Simulation summary

* HfCu in P4mm, #99: DFT-r2SCAN Hf 5d PDOS at E$_{F}$ (states/eV/Hf atom) 0.76, Cu 3d PDOS at E$_{F}$ (states/eV/Cu atom) 0.085
* Er$_{3}$Ni$_{6}$Ga$_{2}$ in Im$\bar{3}$m, #229: DFT-r2SCAN g(E$_{F}$) 0.58 per eV per atom
* ZrTeS$_{2}$ in P2$_{1}$/m, #11, at 300 kelvin: r2SCAN+rVV10 κ$_{L}$,a 7.7 W/m·K, LTC along the b-axis 10 W/m·K, κ$_{L}$ along c 1.4 W/m·K
* LiMnHP$_{2}$O$_{7}$ in P$\bar{1}$, #2: r2SCAN+U T$_{N}$ 5.3 K, mean-field ordering temperature 9.1 K, θ$_{CW}$ -7.6 K, width of the magnon spectrum 1.0 meV, maximum magnon velocity 0.56 km/s, minimum spin-wave velocity 0.18 km/s
* orthorhombic Sr$_{3}$Sn$_{2}$O$_{7}$(100) covered by cubic NdN(100): r2SCAN+rVV10 with HSE06 band edges (remark: 4f levels left out) barrier height for holes going from NdN to Sr$_{3}$Sn$_{2}$O$_{7}$ 2.67 eV, barrier height for electrons going from Sr$_{3}$Sn$_{2}$O$_{7}$ to NdN -0.96 eV
* NiCo$_{4}$VS$_{8}$ in R3m, #160: DFT-r2SCAN energy above the convex hull 29 meV atom⁻¹, atomization energy per atom 4.34 eV atom⁻¹, calculated density 4.75 g/cc
* C$_{8}$H$_{10}$K$_{4}$O$_{13}$ in C2, #5, electrons: r2SCAN with spin–orbit coupling (remark: The electrons are so heavy that they may hop rather than move in bands, which the calculation assumes) thermoelectric power (TEP) at 900 K with doping of 1e+18 per cubic centimetre -779 μV K⁻¹, thermoelectric power (TEP) at 900 K with doping of 1e+19 per cubic centimetre -581 μV K⁻¹, thermoelectric power (TEP) at 900 K with doping of 1e+20 per cubic centimetre -382 μV K⁻¹, thermoelectric power (TEP) at 900 K with doping of 1e+21 per cubic centimetre -180 μV K⁻¹
* Hf2Pd4In3 in P-3m1: DFT-r2SCAN Re(ε) at 633 nm 1.6, imaginary part of the dielectric function at 633 nm 14